Simulation summary

hexagonal ordered Sc1.5Al0.5N (P63/mmc), S-on-N substitution (SN), 1 in 16 by vdW-DF2 -> density of states within about 0.4 eV of the Fermi level 0.368 states/eV per atom